Simulation summary

| Compound | Space group | System | Functional | Result |
|---|---|---|---|---|
| TiMoAlC | No. 186 | - | PBEsol | N(E) within ~0.2 eV of EF 0.429 states/eV per atom; shear modulus (VRH average) 129.1 GPa; Young's modulus (Voigt–Reuss–Hill average) 311.3 GPa; elastic stiffness coefficient c11 342.6 GPa; elastic stiffness coefficient c12 79.33 GPa; elastic stiffness coefficient c13 106.7 GPa |
| WGeSi(100) surface | No. 107 | 11.4 Å film | LDA | N(E) within ~0.2 eV of EF 0.523 states/eV per atom |
| NbWMo2 | No. 225 | - | RPBE | N(E) within ~0.2 eV of EF 0.491 states/eV per atom; mean carrier speed at the Fermi energy 6.931 10⁵ m/s |
| TcSi | P213 | - | LDA | N(E) within ~0.2 eV of EF 0.700 states/eV per atom |
| δ-AuSn | P63/mmc | -0.8% biaxial strain in the (11-20) plane | r²SCAN | N(E) within ~0.2 eV of EF 0.313 states/eV per atom; mean carrier speed at the Fermi energy 11.98 10⁵ m/s; direction-averaged Drude plasma frequency 7.459 eV; orientationally averaged ρλ figure of merit 11.12 10⁻¹⁶ Ω m²; strain energy per atom 1.131 meV per atom; half-trace of the in-plane stress tensor (compression negative) -1.049 GPa |
| B2 AgCd | - | - | PBEsol | N(E) within ~0.2 eV of EF 0.250 states/eV per atom; mean carrier speed at the Fermi energy 14.60 10⁵ m/s; direction-averaged Drude plasma frequency 9.244 eV; orientationally averaged ρλ figure of merit 8.860 10⁻¹⁶ Ω m² |
| TaW3 | No. 221 | - | PBEsol | N(E) within ~0.2 eV of EF 1.373 states/eV per atom; mean carrier speed at the Fermi energy 3.550 10⁵ m/s; direction-averaged Drude plasma frequency 7.092 eV; orientationally averaged ρλ figure of merit 5.208 10⁻¹⁶ Ω m² |
| LiPt | P-6m2 | - | PBEsol | N(E) within ~0.2 eV of EF 0.297 states/eV per atom; mean carrier speed at the Fermi energy 8.647 10⁵ m/s; shear modulus (VRH average) 57.53 GPa; Young's modulus (Voigt–Reuss–Hill average) 150.3 GPa; elastic stiffness coefficient c11 308.1 GPa; elastic stiffness coefficient c12 132.2 GPa |
| fcc Pd | - | at 15 GPa | LDA | N(E) within ~0.2 eV of EF 1.958 states/eV per atom; mean carrier speed at the Fermi energy 3.217 10⁵ m/s |
| TiRuCN | No. 156 | on the lattice of TiNbCN | AM05 | N(E) within ~0.2 eV of EF 0.472 states/eV per atom; mean carrier speed at the Fermi energy 3.279 10⁵ m/s |
| TiMoC | No. 119 | - | PBE | N(E) within ~0.2 eV of EF 0.596 states/eV per atom |
| ZrLi | No. 221 | - | PBEsol | N(E) within ~0.2 eV of EF 1.016 states/eV per atom; mean carrier speed at the Fermi energy 3.301 10⁵ m/s; direction-averaged Drude plasma frequency 4.355 eV; orientationally averaged ρλ figure of merit 10.02 10⁻¹⁶ Ω m² |